Calculated properties

crystal; space group; experiment; method; critical temperature within the anisotropic Migdal–Eliashberg formalism [K]
hexagonal Re1 Ru3 Y2; P6_3/mmc, #194; -; anisotropic Eliashberg theory in PBEsol; 7.9
monoclinic C2 S1 Y2; C2/m, #12; -; anisotropic Eliashberg theory in PBEsol; 1.3
Na2PdAg3; R-3m; -; anisotropic Eliashberg theory in PBEsol; 0.0
trigonal Al1 Ba2 Ge2 Zn1; P3m1, #156; -; anisotropic Eliashberg theory in PBEsol; 4.9
Ru2ZrGa; Fm-3m; -; anisotropic Eliashberg theory in PBEsol; 0.8
NaCl-type LaTe; -; superconducting temperature = 1.48 K (NaCl type); anisotropic Eliashberg theory in PBEsol; 0.2
hexagonal Ag2 Ba1; P6/mmm, #191; -; anisotropic Eliashberg theory in PBEsol; 0.0
hexagonal Hg6 Li1 Lu1; P-6m2, #187; -; anisotropic Eliashberg theory in PBEsol; 1.2
hexagonal Ba1 Ga1 Si1; P6_3/mmc, #194; -; anisotropic Eliashberg theory in PBEsol; 5.8
tetragonal Ir3 P1 Th1; I4mm, #107; -; anisotropic Eliashberg theory in PBEsol; 0.6
cubic In2 Li1 Rh1; Fm-3m, #225; -; anisotropic Eliashberg theory in PBEsol; 0.0
GaBr; P-3m1; -; anisotropic Eliashberg theory in PBEsol; 1.5